Calculated properties

tetragonal CsMgAs (space group P4/nmm, No. 129) by r2SCAN+rVV10 → distance to the next valence band 0.00 eV